Calculated properties

Formula  Symmetry  Method  Reflectivity for light of wavelength 450 nm [%]  Reflectivity for light of wavelength 550 nm [%]  Reflectivity for light of wavelength 633 nm [%]  Reflectivity for light of wavelength 650 nm [%]
PtZr5  Cmmm  r2SCAN meta-GGA  56  57  61  62
Ti3TaFe2  P4/mmm  r2SCAN meta-GGA  53  54  56  56
ZnPtRh  Pm  r2SCAN meta-GGA  59  66  70  71
TiS  I41md  r2SCAN meta-GGA  39  44  50  51
Ga2AgBa5  I4/mcm  r2SCAN meta-GGA  40  54  62  63
Au3Sb2  C2/c  r2SCAN meta-GGA  56  57  56  57
GaCa2  P-62m  r2SCAN meta-GGA  44  67  72  72
Y2Pd3PtSi4  P-4m2  r2SCAN meta-GGA  41  53  51  51
SrRh3P3  C2/m  r2SCAN meta-GGA  47  50  51  52
rock-salt YAs  Fm-3m  r2SCAN meta-GGA  35  35  37  38
Ag4Ba2Sb3As  P-4m2  r²SCAN+rVV10  43  36  30  28
RuAl5  I4/mcm  r2SCAN meta-GGA  47  50  48  48
La2MgCu3Zn4  P-4m2  r2SCAN meta-GGA  58  61  61  62
PtRhRu  Imm2  r2SCAN meta-GGA  76  79  79  80
Rh3Mg3Sc  Cmmm  r2SCAN meta-GGA  49  52  52  52
Mn2Ni4GaAl  P4/mmm  r2SCAN meta-GGA  44  47  47  48